Simulation summary

Compound; Symmetry; Method; K_0 [GPa]
Zn4SeTe3; R3m; MACE-MPA-0 (machine-learned potential); 47
Cs2Cu3SnF12; R-3m; r2SCAN; 39
VNiRh6; I4/mmm; r2SCAN; 271
Ti3Fe2Co; P4/mmm; r2SCAN; 135
Ti3ON; C2/m; r2SCAN; 208
BaZrS3; Pm-3m; r2SCAN+rVV10; 80
C20H24Cd2Cl4N2O4; P-1; r2SCAN+rVV10; 12
Li2TlSbO4; I-42m; MACE-MPA-0 (machine-learned potential); 54
Ti2MnIr2PdIn2; P-4m2; PET-OMat-S (machine-learned potential); 170
C10H6CuN4NiS4; P42/mmc; r2SCAN+rVV10; 28
Cs2AgScCl6; Fm-3m; r2SCAN+rVV10; 34
Y5Sc3O4; C2; PBEsol; 98